Computed values

Compound  Symmetry  System  Method  Electronic density of states near the Fermi level (within about 0.4 eV) [states/eV per atom]
tetragonal Sc₃IrZn₂  I4/mmm, no. 139  +1% biaxial strain in the (001) plane  BEEF-vdW  0.626
monoclinic Sr₃Au₂Pb₄  C2/m, no. 12  -  SOGGA  0.412
rhombohedral Ba₂Mg₃Al  R3̄m, no. 166  neutral Ba-on-Mg antisite defect, 24-atom cell  HSE06  0.628
ZrTe  P-6m2  Na substituting for Zr, 6.25% Na  HSE06  0.296